Simulation summary

| formula | symmetry | method | remark | net magnetic moment [μB/atom] |
|---|---|---|---|---|
| sodium lithium sulfide NaLiS | P4/nmm, no. 129 | GGA-PBE | - | 0.0 |
| potassium nickel carbide KNiC2 | P4/mmm, no. 123 | r2SCAN+rVV10 | - | 0.0 |
| lead dysprosium tantalum oxide Pb2DyTaO6 | Pnma, no. 62 | r²SCAN | 4f moments left out | 0.0 |
| beryllium titanium fluoride BeTiF6 | Fm-3m, no. 225 | r²SCAN | - | 0.0 |
| O12Si3SnZr2 | I41/amd, no. 141 | r²SCAN | - | 0.0 |
| InTeI | P3m1 | r2SCAN+rVV10 | - | 0.0 |
| BrF4Li5 | I4/m, no. 87 | r2SCAN0 | - | 0.0 |
| cesium silver gold telluride CsAg2AuTe2 | C2/c, no. 15 | r²SCAN | - | 0.0 |
| potassium palladium telluride K2Pd3Te4 | Fmmm, no. 69 | r²SCAN | - | 0.0 |
| cadmium palladium chloride CdPdCl6 | R3, no. 146 | r2SCAN+rVV10 | - | 0.0 |
| lutetium hafnium tantalum oxide LuHfTaO6 | P-1, no. 2 | r²SCAN | - | 0.0 |
| potassium copper manganese fluoride K2CuMnF6 | Fmmm, no. 69 | r2SCAN+U | - | 0.0 |
| NaAgFeF6 | C2 | r2SCAN+U | the magnetic order is undecided | 0.0 |
| intermetallic Sr3Ir4Ga4 | I-43m, no. 217 | GGA-PBEsol | - | 0.0 |
| double perovskite InO6SbSr2 | - | GGA-PBE | - | 0.0 |
| strontium pyroantimonate weberite | - | r²SCAN | - | 0.0 |